Computed values

Task: estimate the r2SCAN+rVV10 result for 6H SiC (0001)A with a Li2O (111) overlayer, fit 2.
Answer: work of separation 2.52 J/m², closest atomic contact across the interface 1.84 angstrom and interfacial dipole -4.09 eV

Q: What does DFT-r2SCAN give for Ti4In2CO (P-3m1)?
A: The formation energy is -1.1 eV per atom.

Q: What does DD-RSH-CAM give for LaAlH6 (Fm-3m)?
A: The theoretical minimum direct band gap is 4.993 eV.

Task: estimate the DFT-r2SCAN result for SrCaAuP (F-43m).
Answer: theoretical band gap 0.7 eV

Q: What does AK13 give for K2Cs2SSe (P4mm) (remark: doubtful)?
A: The me* is 0.78 m₀.

Task: estimate the the study of a defect (r2SCAN, against HSE06's band edges) result for interstitial Ne (Ne(i)) in BeCN2 (P21/c).
Answer: defect formation energy E_f (EF at midgap, most favorable chemical potentials) 3.89 eV and interstitial formation energy at mid-gap (elemental reference) 3.89 eV

Task: estimate the r2SCAN+U result for SrCo3Pd4O12 (Im-3).
Answer: density of states at the Fermi level 0.35 per eV per atom

Q: What does DFT-HSE06 give for a random solid solution of NixCo1−xTa2O6 (x = 0.25) (P42/mnm)?
A: The theoretical band gap is 3.9 eV.

Q: What does r2SCAN+rVV10 give for Rb2PdVS4 (Fddd)?
A: The average net Bader charge per Rb atom is 0.83 e, the average net Bader charge per Pd atom is 0.17 e, the average net Bader charge per V atom is 1.55 e and the average net Bader charge per S atom is -0.84 e.

Task: estimate the DFT-r2SCAN result for Rh2PtSn2 (Cmc21).
Answer: mean Bader atomic volume of rhodium 17.1 Å^3, mean Bader atomic volume of platinum 19.5 Å^3 and mean Bader atomic volume of tin 15.8 Å^3

Q: What does r2SCAN + spin-orbit coupling give for electrons in the conduction band of Ba4Zn3F14 (P-62m)?
A: The 600 K Seebeck coefficient when doped to 1e+18 carriers per cubic centimeter is -516 uV/K, the 600 K Seebeck coefficient when doped to 1e+19 carriers per cubic centimeter is -320 uV/K and the 600 K Seebeck coefficient when doped to 1e+20 carriers per cubic centimeter is -141 uV/K.

Q: What does DFT-r2SCAN give for SnGe5N8 (F-43m) ((001) plane strained biaxially by -0.8%)?
A: The strain energy is 1.501 meV/atom and the mean in-plane stress (negative in compression) is -2.901 GPa.

Q: What does r2SCAN+rVV10 give for MgSc2S4 (110) with a Ge4As2Te7 (0001) overlayer?
A: The work of separation is 0.33 J/m², the closest atomic contact across the interface is 2.95 angstrom and the interfacial dipole is -0.16 eV.

Task: estimate the DFT-r2SCAN result for Mg2Ti5C3 (R-3m).
Answer: density of states at the Fermi level 0.48 per eV per atom

Task: estimate the DFT-r2SCAN result for GeP2 (Pa-3).
Answer: average net Bader charge per Ge atom 0.80 e and average net Bader charge per P atom -0.40 e

Task: estimate the DFT-r2SCAN result for SrPd2ZnGa (I-4m2).
Answer: energy width ΔE of the hyperbolic window 0.00 eV and mean interband ε″ (800–2500 nm) 35

Task: estimate the r2SCANh result for Ag8HfGe3Se4S8 (Cm).
Answer: net spin moment 0.0 Bohr magnetons per atom

Q: What does revPBE give for cubic spinel CdCr2O4?
A: The Cr spin moment is 2.42 Bohr magnetons.

Q: What does r2SCAN+rVV10 give for Fr2Li3Br5 (C2/m)?
A: The hull distance is 12 meV/atom, the mass per unit volume is 4.58 g/cm3 and the spin-orbit-corrected formation energy per atom is -1.826 eV per atom.

Q: What does r2SCAN with HSE06 band edges give for a N substitutional on O (N(O)) in Sb2(SO4)3 (P21/c) (on the 4e position, fractional coordinates 0.16, 0.56, 0.4)?
A: The E_ZPL (electron capture, initial charge 0) is 4.28 eV, the relaxation energy E_rel (electron capture, initial charge 0) is 1.74 eV, the mean phonon energy Eph for capture of an electron by the 0 charge state is 66 meV, the free-to-bound emission peak (radiative electron capture, initial q = 0) is 2.55 eV and the full width at half maximum of the emission band at room temperature for electron capture at charge 0 is 0.86 eV.

Task: estimate the r2SCAN+rVV10 result for NaSnBi3 (R3m).
Answer: volume per atom 33 A^3/atom

Task: estimate the r2SCAN+rVV10 result for C7H3BaNO4 (C2/c).
Answer: average net Bader charge per Ba atom 1.70 e, average net Bader charge per C atom 0.65 e, average net Bader charge per O atom -1.30 e, average net Bader charge per N atom -1.31 e and average net Bader charge per H atom 0.09 e

Task: estimate the vdW-DF2 result for B19 MoIr ((001) plane strained biaxially by +2%) (remark: doubtful: differences from other cells or methods may come from unequal k-meshes, smearings or other settings).
Answer: softest optical mode frequency at q = 0 (negative if unstable) 27.11 cm-1

Task: estimate the r2SCAN+rVV10 result for Ba2Pd3AgSb4 (P-4m2).
Answer: number of electrons in occupied 5s states per Sb atom 1.7, EF-referenced center of mass of the occupied Sb 5s partial DOS -9.40 eV, number of electrons in occupied 5p states per Sb atom 3.8 and EF-referenced center of mass of the occupied Sb 5p partial DOS -2.95 eV